{"compound": "BaNi2Si2", "space_group": "Cmcm", "system": "Vac_Ni[0] center, under nickel-rich conditions", "method": "DFT (r2SCAN)", "energy of formation with atoms fixed at their unrelaxed positions [eV]": 1.91, "Δμ_tot [μB]": 0.0}
{"compound": "Heusler YAu2In", "system": "Vac_Y[0] center, under yttrium-rich conditions", "method": "DFT (r2SCAN)", "energy of formation with atoms fixed at their unrelaxed positions [eV]": 3.65}
{"compound": "SrAl2As2", "space_group": "P6_3/mmc", "system": "Vac_Al[0] center, under aluminum-rich conditions", "method": "DFT (r2SCAN)", "energy of formation with atoms fixed at their unrelaxed positions [eV]": 2.81}
{"compound": "Ni5Ge3", "space_group": "C2/c", "system": "Vac_Ge[0] center, 8f site at (0.15, 0.07, 0.55), Ge-rich conditions", "method": "DFT (r2SCAN)", "energy of formation with atoms fixed at their unrelaxed positions [eV]": 2.26, "Δμ_tot [μB]": 0.0}
{"compound": "InHf3N2", "space_group": "P6_3/mmc", "system": "Vac_Hf[0] center, 4f position, fractional coordinates 1/3, 2/3, 0.13, hafnium-rich environment", "method": "DFT (r2SCAN)", "energy of formation with atoms fixed at their unrelaxed positions [eV]": 2.93}
{"compound": "ZrGeTe", "space_group": "P4/nmm", "system": "Vac_Zr[0] center, under zirconium-rich conditions", "method": "DFT (r2SCAN)", "energy of formation with atoms fixed at their unrelaxed positions [eV]": 4.47, "Δμ_tot [μB]": 0.0}
{"compound": "KNO2", "space_group": "Cm", "system": "Vac_K[0] center, under potassium-rich conditions", "method": "DFT (r2SCAN)", "energy of formation with atoms fixed at their unrelaxed positions [eV]": 4.88, "Δμ_tot [μB]": 1}
{"compound": "MgAg2Zn", "space_group": "Fm-3m", "system": "Vac_Ag[0] center, under silver-rich conditions", "method": "DFT (r2SCAN)", "energy of formation with atoms fixed at their unrelaxed positions [eV]": 0.77, "Δμ_tot [μB]": 0.0}
{"compound": "Ca19In8N7", "space_group": "Fm-3m", "system": "neutral In vacancy, In-rich", "method": "DFT (r2SCAN)", "energy of formation with atoms fixed at their unrelaxed positions [eV]": 2.40}
{"compound": "YCo2B2", "space_group": "I4/mmm", "system": "neutral Co vacancy, Co-rich", "method": "DFT (r2SCAN)", "energy of formation with atoms fixed at their unrelaxed positions [eV]": 3.39, "Δμ_tot [μB]": 0.0}
{"compound": "CaRhO3", "space_group": "Cmcm", "system": "neutral Ca vacancy, Ca-rich", "method": "DFT (r2SCAN)", "energy of formation with atoms fixed at their unrelaxed positions [eV]": 8.04, "Δμ_tot [μB]": 2}
{"compound": "wurtzite AlN", "system": "Vac_Al[0] center, under aluminum-rich conditions", "method": "DFT (r2SCAN)", "energy of formation with atoms fixed at their unrelaxed positions [eV]": 10.24, "Δμ_tot [μB]": 3}
{"compound": "Zn2SnSiP4", "space_group": "I-4", "system": "Vac_Zn[0] center, 2c site (0, 0.5, 0.25), under Zn-rich conditions", "method": "DFT (r2SCAN)", "energy of formation with atoms fixed at their unrelaxed positions [eV]": 3.62}
{"compound": "SrHg3", "space_group": "P6_3/mmc", "system": "Vac_Sr[0] center, under strontium-rich conditions", "method": "DFT (r2SCAN)", "energy of formation with atoms fixed at their unrelaxed positions [eV]": 2.40}
{"compound": "AlGeP", "space_group": "P3m1", "system": "Vac_P[0] center, 1c site (2/3, 1/3, 0.41), P-rich conditions", "method": "DFT (r2SCAN)", "energy of formation with atoms fixed at their unrelaxed positions [eV]": 4.39, "Δμ_tot [μB]": 1}
{"compound": "K4PdP2S8", "space_group": "P-1", "system": "Vac_S[0] center, Wyckoff position 2i (0.22, 0.53, 0.82), S-rich limit", "method": "r²SCAN+rVV10", "energy of formation with atoms fixed at their unrelaxed positions [eV]": 1.74, "Δμ_tot [μB]": 0.0}
{"compound": "La2Nd2H", "space_group": "P4/mmm", "system": "Vac_Nd[0] center, 1a position, fractional coordinates 0, 0, 0, neodymium-rich environment", "method": "r²SCAN+rVV10", "energy of formation with atoms fixed at their unrelaxed positions [eV]": 1.69}
{"compound": "D0a NbPt3", "system": "Vac_Nb[0] center, under niobium-rich conditions", "method": "DFT (r2SCAN)", "energy of formation with atoms fixed at their unrelaxed positions [eV]": 4.06, "Δμ_tot [μB]": 0.0}
{"compound": "Sc2GeO5", "space_group": "C2/c", "system": "neutral Sc vacancy, site 8f at 0.15 0.35 0.94, Sc-rich", "method": "DFT (r2SCAN)", "energy of formation with atoms fixed at their unrelaxed positions [eV]": 15.81, "Δμ_tot [μB]": 1}
{"compound": "Sr2CrN3", "space_group": "P-1", "system": "Vac_Cr[0] center, under chromium-rich conditions", "method": "DFT (r2SCAN)", "energy of formation with atoms fixed at their unrelaxed positions [eV]": 9.63, "Δμ_tot [μB]": 2}
{"compound": "eta-carbide-type Ti4Ni2O", "system": "Vac_Ni[0] center, under nickel-rich conditions", "method": "DFT (r2SCAN)", "energy of formation with atoms fixed at their unrelaxed positions [eV]": 2.58, "Δμ_tot [μB]": -5.4}
{"compound": "Ti2GeSi", "space_group": "Amm2", "system": "Vac_Si[0] center, under silicon-rich conditions", "method": "DFT (r2SCAN)", "energy of formation with atoms fixed at their unrelaxed positions [eV]": 2.46}
{"compound": "CaCuSn", "space_group": "Imm2", "system": "Vac_Ca[0] center, 2a position, fractional coordinates 0, 0, 0, calcium-rich environment", "method": "DFT (r2SCAN)", "energy of formation with atoms fixed at their unrelaxed positions [eV]": 2.84, "Δμ_tot [μB]": 0.0}
{"compound": "Fe3Al", "space_group": "Fm-3m", "system": "neutral Al vacancy, Al-rich", "method": "DFT (r2SCAN)", "energy of formation with atoms fixed at their unrelaxed positions [eV]": 2.95, "Δμ_tot [μB]": 0.3}
{"compound": "Ta2V3Si", "space_group": "P6_3/mmc", "system": "Va_V[0] center, under vanadium-rich conditions", "method": "DFT (r2SCAN)", "energy of formation with atoms fixed at their unrelaxed positions [eV]": 2.85, "Δμ_tot [μB]": 0.0}
{"compound": "Ca4Ru2O9", "space_group": "P21/c", "system": "neutral O vacancy, site 4e at 0.13 0.04 0.86, O-rich", "method": "DFT (r2SCAN)", "energy of formation with atoms fixed at their unrelaxed positions [eV]": 4.19, "Δμ_tot [μB]": 0.0}
{"compound": "LaPtIn", "space_group": "P-62m", "system": "Vac_La[0] center, under lanthanum-rich conditions", "method": "DFT (r2SCAN)", "energy of formation with atoms fixed at their unrelaxed positions [eV]": 3.99, "Δμ_tot [μB]": 0.0}
{"compound": "tetragonal W5Si3", "system": "Vac_W[0] center, 4b site (0, 0.5, 0.25), under W-rich conditions", "method": "DFT (r2SCAN)", "energy of formation with atoms fixed at their unrelaxed positions [eV]": 1.50, "Δμ_tot [μB]": 0.0}
{"compound": "SrC2-II", "system": "Vac_C[0] center, under carbon-rich conditions", "method": "DFT (r2SCAN)", "energy of formation with atoms fixed at their unrelaxed positions [eV]": 3.43, "Δμ_tot [μB]": 2}
{"compound": "Ti6GaC4", "space_group": "Cmcm", "system": "neutral C vacancy, site 8f at 0 0.36 0.04, C-rich", "method": "DFT (r2SCAN)", "energy of formation with atoms fixed at their unrelaxed positions [eV]": 2.52, "Δμ_tot [μB]": 0.0}
{"compound": "Ag2SnSe2S", "space_group": "Cmc2_1", "system": "Vac_Se[0] center, under selenium-rich conditions", "method": "r²SCAN+rVV10", "energy of formation with atoms fixed at their unrelaxed positions [eV]": 2.01, "Δμ_tot [μB]": 0.0}
{"compound": "Ti3ZnO", "space_group": "Cmcm", "system": "Vac_Ti[0] center, 8f site at (0, 0.37, 0.04), Ti-rich conditions", "method": "DFT (r2SCAN)", "energy of formation with atoms fixed at their unrelaxed positions [eV]": 2.62, "Δμ_tot [μB]": 0.0}